BiIn2P in R3m | DFT (LDA) | computed energy gap: 0.0 eV
F12Mo3Rb2Tl in C2/m | r2SCAN+U | computed energy gap: 3.7 eV
CaO6PbSn2 in Fm-3m | HSE06@PBE | computed energy gap: 3.4 eV
GeLa4Si in C2/c | DFT (r2SCAN) | computed energy gap: 0.0 eV
NbO8ScZr2 in I-4 | GW (G0W0 from r2SCAN) | computed energy gap: 4.9 eV
Ce3OY in Pm-3m, pressure: 0.5 GPa | DFT (r2SCAN) | computed energy gap: 0.0 eV
AgCd4Pd4 in Imm2 | MS-PBEl | computed energy gap: 0.0 eV
ZrTiS4 in P2/m, -3% biaxial strain in the (100) plane | optB88-vdW | computed energy gap: 0.0 eV